Computed values

Task: estimate the r2SCAN+D3 result for Hg3Te2Cl2 (I213).
Answer: net spin moment 0.0 μ_B/atom

Task: estimate the DFT-r2SCAN result for Sc2WAlC2 (P63/mmc).
Answer: net spin moment 0.0 μ_B/atom

Task: estimate the DFT-r2SCAN result for RuPdP6 (C2/m).
Answer: net spin moment 0.0 μ_B/atom

Task: estimate the DFT-r2SCAN result for Y2Au2In (P4/mbm).
Answer: net spin moment 0.0 μ_B/atom

Task: estimate the r2SCAN+rVV10 result for Cs3Y2PdSb3 (Pmmn).
Answer: net spin moment 0.0 μ_B/atom

Task: estimate the DFT-r2SCAN result for Mg3Pd5 (Pbam).
Answer: net spin moment 0.0 μ_B/atom

Task: estimate the r2SCAN+rVV10 result for lutetium oxide bromide (P4/nmm).
Answer: net spin moment 0.0 μ_B/atom

Task: estimate the DFT-r2SCAN result for Bi(IO3)2Cl (P3).
Answer: net spin moment 0.0 μ_B/atom